{"formula": "TiVSe4", "sg": "P2/m", "xc": "r²SCAN", "unit cell volume [Å³]": 133.9, "number of formula units Z": 1}
{"formula": "Pb5Se6", "sg": "C2/m", "xc": "r²SCAN", "unit cell volume (22 atoms) [Å³]": 662.9}